{"compound": "C18H32N4O4", "space_group": "P-1", "method": "HSE06", "calculated energy gap [eV]": 5.98}
{"compound": "Sr3Ir2Ge3", "space_group": "Cmcm", "method": "HSE06", "calculated energy gap [eV]": 0.00}
{"compound": "MgZnGeSiP₄", "space_group": "I-4, No. 82", "method": "PBEsol+U", "calculated energy gap [eV]": 1.23}
{"compound": "CrF₃", "space_group": "Pm-3m, No. 221", "method": "HSE06", "calculated energy gap [eV]": 5.03}
{"compound": "Fe₃Ir₄Cu", "space_group": "P4/mmm, No. 123", "method": "LDA", "remark": "not the ground state", "calculated energy gap [eV]": 0.00}
{"compound": "CaMg₂P₂", "space_group": "P-3m1, No. 164", "system": "-3.6% [0001] uniaxial strain, lateral dimensions fixed", "method": "HSE06", "calculated energy gap [eV]": 1.88}
{"compound": "Cs5SiAs3", "space_group": "Pnma", "method": "HSE06", "calculated energy gap [eV]": 1.34}
{"compound": "Rh₃Ga", "space_group": "Pmmn, No. 59", "method": "r2SCAN", "calculated energy gap [eV]": 0.00}
{"compound": "YbIn₂P₂", "space_group": "R-3m, No. 166", "method": "HSE06", "calculated energy gap [eV]": 0.55}
{"compound": "Cu₂MgSiTe₃S", "space_group": "Cm, No. 8", "method": "HSE06", "calculated energy gap [eV]": 1.72}
{"compound": "Sc₂IrGe", "space_group": "P2₁/m, No. 11", "method": "r2SCAN", "calculated energy gap [eV]": 0.00}
{"compound": "(311) L12 NbRu₃ surface", "space_group": "Pm-3m, No. 221", "system": "4.6-Å-thick slab", "method": "HSE06", "calculated energy gap [eV]": 0.00, "measured": "bulk NbRu3 (phase not stated): band gap 0 eV (a metal, no gap)"}